[Meep, on r2SCAN] Nb₃Ge (P4₂/n): contrast for dense lines and spaces on the mask = 93.0 %, best focus (BF) difference between two pitches on the photomask = 8.0 nm